Calculated properties

At the rVV10 level, SnSO (space group P21212) shows a cell volume V (Z = 4) of 236.6 Å³ and a volume per atom of 19.72 Å³.
According to MS-PBEl, NiAs-type PtSn has a cell volume V (Z = 2) of 80.19 Å³.
At the DFT (PBEsol) level, HgZnSSe (space group P63mc) shows a cell volume V of 190.1 Å³, a number of formula units Z of 2 and a volume per atom of 23.76 Å³.
According to DFT (PBEsol), Co2Pt7 (space group P-31m) has a cell volume V of 127.9 Å³, a number of formula units Z of 1 and a volume per atom of 14.21 Å³.
According to DFT (PBEsol), Ga2AlPSb2 (space group P3m1) has a cell volume V (Z = 1) of 155.2 Å³.
At the DFT (r2SCAN) level, BeHg2ZnTe4 (space group R3m) shows a cell volume V (hexagonal axes, 24 atoms) of 731.3 Å³.
According to r2SCAN+U, LuWO4 (space group I41/a) has a cell volume V of 287.8 Å³ and a number of atoms in the cell of 24.
According to DFT (PBE), Ba2ZrTiO6 (space group P4mm) has a cell volume V of 143.4 Å³, a number of atoms in the cell of 10 and a volume per atom of 14.34 Å³.